| Formula | Space group | Case | Theory | Remark | Result |
|---|---|---|---|---|---|
| Ga3AlPAs3 | R3m | at 2 GPa | MACE-MPA-0 (machine-learned potential) | - | lowest zone-centre optic mode frequency (negative when imaginary) 51.50 1/cm |
| ordered Mg2.5Cd0.5Zn2Sn | I4/mmm, tetragonal | (001)-plane biaxial strain: +1.6% | DFT (r2SCAN) | - | lowest zone-centre optic mode frequency (negative when imaginary) 23.60 1/cm |
| HgSnZn2Te4 | I-4, tetragonal | - | DFT (PBEsol) | - | lowest zone-centre optic mode frequency (negative when imaginary) 19.02 1/cm |
| LaAu4Sb | F-43m, cubic | - | PET-OMat-S (machine-learned potential) | - | lowest zone-centre optic mode frequency (negative when imaginary) 29.66 1/cm |
| Ca2CoPt3 | R-3m, rhombohedral | - | PET-OMat-S (machine-learned potential) | not the ground state | lowest zone-centre optic mode frequency (negative when imaginary) 79.79 1/cm |
| BaMg2Ag3 | P4/mmm | - | DFT (PBEsol) | - | lowest zone-centre optic mode frequency (negative when imaginary) 57.21 1/cm |
| ordered In0.125Ga0.5Al0.375As | R3m, rhombohedral | - | DFT (r2SCAN) | - | lowest zone-centre optic mode frequency (negative when imaginary) 31.06 1/cm; average κL at room temperature 22.70 W/(m K); phonon thermal conductivity perpendicular to the c-axis at room temperature 27.46 W/(m K); lattice thermal conductivity in the c direction at room temperature 13.16 W/(m K); isotropic average of the lattice thermal conductivity tensor at room temperature in the absence of isotopic disorder 22.95 W/(m K) |
| ScRhAu2 | P4/mmm, tetragonal | -1.5% [110] uniaxial strain | DFT (r2SCAN) | - | lowest zone-centre optic mode frequency (negative when imaginary) 93.31 1/cm |
| ordered CdS0.5Te0.5 | I-42d, tetragonal | - | DFT (r2SCAN) | - | lowest zone-centre optic mode frequency (negative when imaginary) 41.56 1/cm |
| Ba4AgZn | P4/mmm | - | hybrid DFT (HSE06) | - | lowest zone-centre optic mode frequency (negative when imaginary) 21.68 1/cm |
| Zr2CN4 | P-3m1, trigonal | - | PET-MAD-S 1.6 (machine-learned potential) | - | lowest zone-centre optic mode frequency (negative when imaginary) 153.4 1/cm |
| LiScSn2O6 | R3, rhombohedral | with the lattice vectors of LiAlSn2O6 | DFT (PBEsol) | - | lowest zone-centre optic mode frequency (negative when imaginary) 181.5 1/cm; average electronic part of the relative permittivity 4.373; zero-frequency electronic refractive index (directional average) 2.091; Δn (ne − no) -0.039 |